Computed values

copper silver bromide CuAgBr2 (R3m), (11-20)-oriented surface, t_film = 4.1 Å; PBE+D3(BJ); surface ionisation energy 4.93 eV
GeSi3 (11-20) (P3m1), H-terminated 3.9 Å slab; DFT (PBE); surface ionisation energy 5.51 eV
Pb3O2I2 (001) (C2/m); r2SCAN+rVV10; surface ionisation energy 5.73 eV
TiSiC2 (11-20) (R3m), t_film = 7.9 Å; DFT (PBE); surface ionisation energy 3.94 eV
HgTe, (110) film, about 7 Å thick, with S for the outermost Te; PBEsol+D3(BJ); ionisation energy 5.62 eV
WSeTe, free-standing 2D crystal, two monolayers stacked with a 180° twist, tellurium above tungsten; BLYP (remark: doubtful); ionisation energy 5.14 eV
Ga3PAs2 (100) (Imm2), t_film = 8.0 Å; revPBE; surface ionisation energy 4.96 eV
In2AlP2As (P3m1), (11-20) surface, 8.2 Å film; SCAN; surface ionisation energy 5.48 eV